Computed values

## Ho2CuGe6 (Amm2)
DFT-r2SCAN results
Ge 4p PDOS per atom integrated over occupied states: 2.7
germanium 4p band centre (filled states only, Fermi level at zero): -3.62 eV

## orthorhombic LaYPdAu (Amm2, #38)
DFT-r2SCAN results
La 5d PDOS per atom integrated over occupied states: 2.2
lanthanum 5d band centre (filled states only, Fermi level at zero): -2.40 eV
La 4f PDOS per atom integrated over occupied states: 0.2
lanthanum 4f band centre (filled states only, Fermi level at zero): -2.29 eV
Y 4d PDOS per atom integrated over occupied states: 1.9
yttrium 4d band centre (filled states only, Fermi level at zero): -2.09 eV

## tetragonal DyFe4Ge2 (P4_2/mnm, #136)
DFT-r2SCAN results
Ge 4p PDOS per atom integrated over occupied states: 3.3
germanium 4p band centre (filled states only, Fermi level at zero): -3.52 eV

## orthorhombic La2MnC4 (Ibam, #72)
DFT-r2SCAN results
La 5d PDOS per atom integrated over occupied states: 1.9
lanthanum 5d band centre (filled states only, Fermi level at zero): -3.12 eV
La 4f PDOS per atom integrated over occupied states: 0.2
lanthanum 4f band centre (filled states only, Fermi level at zero): -2.36 eV
Mn 3d PDOS per atom integrated over occupied states: 5.6
manganese 3d band centre (filled states only, Fermi level at zero): -2.71 eV

## orthorhombic LaYTe3 (Cmcm, #63)
r2SCAN+rVV10 results
La 5d PDOS per atom integrated over occupied states: 1.9
La 4f PDOS per atom integrated over occupied states: 0.2
centre of gravity of the occupied La 4f states with respect to the top of the valence band: -1.70 eV
Y 4d PDOS per atom integrated over occupied states: 1.9
Te 5s PDOS per atom integrated over occupied states: 1.7
centre of gravity of the occupied Te 5s states with respect to the top of the valence band: -10.76 eV

## HfPt12In3 (P4/mmm)
DFT-r2SCAN results
Hf 5d PDOS per atom integrated over occupied states: 2.9
hafnium 5d band centre (filled states only, Fermi level at zero): -3.76 eV
Pt 5d PDOS per atom integrated over occupied states: 9.0
platinum 5d band centre (filled states only, Fermi level at zero): -3.24 eV
In 5s PDOS per atom integrated over occupied states: 1.2
indium 5s band centre (filled states only, Fermi level at zero): -6.29 eV

## monoclinic CeCoGa (C2/m, #12)
DFT-r2SCAN results
Ga 4s PDOS per atom integrated over occupied states: 1.1
gallium 4s band centre (filled states only, Fermi level at zero): -6.88 eV
Ga 4p PDOS per atom integrated over occupied states: 2.1
gallium 4p band centre (filled states only, Fermi level at zero): -2.60 eV

## Cs2Rb3AuP2 (P63/mmc)
r2SCAN+rVV10 results
P 3p PDOS per atom integrated over occupied states: 4.6
centre of gravity of the occupied P 3p states with respect to the top of the valence band: -1.20 eV

## Sr3Sn4 (Cmcm)
DFT-r2SCAN results
Sn 5s PDOS per atom integrated over occupied states: 1.6
tin 5s band centre (filled states only, Fermi level at zero): -7.21 eV
Sn 5p PDOS per atom integrated over occupied states: 3.3
tin 5p band centre (filled states only, Fermi level at zero): -2.15 eV

## rhombohedral Na3Np3PuS8 (R-3m, #166)
DFT-r2SCAN results
Np 6d PDOS per atom integrated over occupied states: 2.0
Np 5f PDOS per atom integrated over occupied states: 4.1
neptunium 5f band centre (filled states only, Fermi level at zero): -0.88 eV
Pu 6d PDOS per atom integrated over occupied states: 2.2
Pu 5f PDOS per atom integrated over occupied states: 5.2
plutonium 5f band centre (filled states only, Fermi level at zero): -1.02 eV

## Y2NiSn4 (Amm2)
DFT-r2SCAN results
Sn 5p PDOS per atom integrated over occupied states: 2.8
tin 5p band centre (filled states only, Fermi level at zero): -3.00 eV

## tetragonal Y4Rh2CuGa (P4/mmm, #123)
DFT-r2SCAN results
Y 4d PDOS per atom integrated over occupied states: 2.1
yttrium 4d band centre (filled states only, Fermi level at zero): -2.22 eV
Rh 4d PDOS per atom integrated over occupied states: 8.4
rhodium 4d band centre (filled states only, Fermi level at zero): -2.35 eV
Cu 3d PDOS per atom integrated over occupied states: 9.7
copper 3d band centre (filled states only, Fermi level at zero): -3.19 eV